Computed values

the rhombohedral CsICl2 (0001)/hexagonal WSe2 (0001) heterojunction was studied in r2SCAN+rVV10 with HSE06 band edges, where its valence offset (film less substrate) equals -1.08 eV and its conduction offset (film less substrate) equals 0.707 eV. Within r2SCAN+rVV10 with HSE06 band edges, the rhombohedral RbTbS2 (10-11)/tetragonal SnO2 (100) heterojunction (remark: 4f levels left out) is found to have a valence offset (film less substrate) of 2.39 eV and a conduction offset (film less substrate) of 2.66 eV. the rhombohedral RbHoO2 (10-14)/rhombohedral BaTiF6 (10-10) heterojunction was studied in r2SCAN+rVV10 with HSE06 band edges (remark: 4f levels left out), where its valence offset (film less substrate) equals 5.22 eV and its conduction offset (film less substrate) equals 3.65 eV. P21/m V2O5(001) on Pmmm KAuO2(011) was studied in r2SCAN+rVV10 with HSE06 band edges, where its valence offset (film less substrate) equals -1.68 eV and its conduction offset (film less substrate) equals -1.75 eV. Within r2SCAN+rVV10 with HSE06 band edges, the orthorhombic AlInN2 (010) [wurtzite (10-10)]/c-BN (100) heterojunction is found to have a valence offset (film less substrate) of -0.92 eV and a conduction offset (film less substrate) of -4.20 eV. Fddd Ag2SO4(001) on R-3 Ba2BiSbO6(10-11) was studied in r2SCAN+rVV10 with HSE06 band edges, where its valence offset (film less substrate) equals -0.75 eV. Within r2SCAN+rVV10 with HSE06 band edges, the rhombohedral RbNdS2 (10-14)/rhombohedral RbYS2 (10-14) heterojunction (remark: 4f levels left out) is found to have a valence offset (film less substrate) of -0.0454 eV and a conduction offset (film less substrate) of -0.191 eV. the orthorhombic BaI2 (101)/monoclinic InTaO4 (010) heterojunction was studied in r2SCAN+rVV10 with HSE06 band edges, where its valence offset (film less substrate) equals 1.10 eV and its conduction offset (film less substrate) equals -0.367 eV.